Q: What does PBE0 give for Au substituting for In in corundum-type In2O3 (R-3c) (25% Au)?
A: The calculated largest gap near E_F is 2.290 eV, the calculated energy separation between the highest filled and lowest empty states is 2.290 eV, the total spin moment m_s of the cell is 2 μB and the maximum atom-resolved spin moment is 0.949 μB.
Experiment gives undoped In2O3 (corundum (α), R-3c) an optical gap of 3.7 eV.